Computed values

Task: estimate the r²SCAN+rVV10 result for AlCo$_2$Fe$_2$ (space group R$\bar{3}$m).
Answer: density ρ 7.40 g/cm³, energy above the convex hull of competing phases 42 meV atom⁻¹, cohesive energy E$_c$ 4.99 eV/atom and D(E$_F$) 0.40 per eV per atom

Task: estimate the r2SCAN result for PtPdGe$_2$ (space group P$\bar{3}$m1).
Answer: DOS(E$_F$) 0.45 per eV per atom

Q: What does r2SCAN give for SnTa$_2$Zr (space group Cmcm)?
A: The ε$_2$^inter(3 eV) is 16 and the ε$_2$^inter(5 eV) is 12.

Q: What does r2SCAN give for In$_3$AuCa$_3$Ge$_2$ (space group P$\bar{6}$2m)?
A: The Drude plasma frequency is 2.9 eV, the square root of the mean-square Fermi velocity is 0.65 ×10⁶ m/s, the logarithmic average phonon frequency ω$_{log}$ is 13 meV, the Allen–Dynes root-mean-square phonon frequency ω$_2$ is 16 meV, the product λ⟨ω²⟩ of electron-phonon coupling strength and mean-square phonon energy is 41 meV² and the phonon energy at which the cumulative electron-phonon coupling λ(ω) reaches half its total is 13 meV.

Q: What does PBEsol give for Cd3MgS2Se2 (space group R-3m)?
A: The ΔE$_f$ is -0.69 eV/atom.

Q: What does r²SCAN+rVV10 give for BiAgBa$_2$ (space group Fm$\bar{3}$m)?
A: The mean Bader atomic volume of barium is 29.6 Å³, the mean Bader atomic volume of silver is 36.6 Å³ and the mean Bader atomic volume of bismuth is 49.4 Å³.

Task: estimate the HSE06 result for InGaY4P6 (space group Cm) (remark: doubtful: it includes the strain energy of another functional's geometry).
Answer: ΔE$_f$ -1.03 eV/atom

Q: What does r2SCAN give for Pt$_{12}$Cr$_3$Hf (space group P4/mmm)?
A: The net magnetization is 0.44 T and the spin polarization of the density of states at the Fermi level is 52 %.

Q: What does r2SCAN give for orthorhombic iron disilicide?
A: The minimum iron–silicon bond distance d$_{min}$ is 2.31 Å.

Task: estimate the r²SCAN + spin-orbit coupling result for holes in Zn$_2$Cd$_2$TeSe$_3$ (space group C2).
Answer: peak thermoelectric power factor per relaxation time at 600 K for a thermopower magnitude of 100 μV/K or more 20 ×10¹⁰ W/(m K² s)

Q: What does r2SCAN give for NbScLaNaO$_6$ (space group C2/m)?
A: The mean Bader atomic volume of sodium is 9.1 Å³, the mean Bader atomic volume of lanthanum is 17.5 Å³, the mean Bader atomic volume of scandium is 8.2 Å³, the mean Bader atomic volume of niobium is 8.9 Å³ and the mean Bader atomic volume of oxygen is 14.0 Å³.

Q: What does r2SCAN give for DyCo₂Si₂ (space group I4/mmm) (remark: metallic, and in good metals electrons carry most of the heat)?
A: The ratio of bulk to shear moduli (K/G) is 1.46, the longitudinal sound velocity is 6.27 km/s, the transverse sound velocity is 3.75 km/s, the mean sound speed is 4.15 km/s, the θ$_{Debye}$ is 509 K and the κ$_{ph}$,min is 1.3 W/m·K.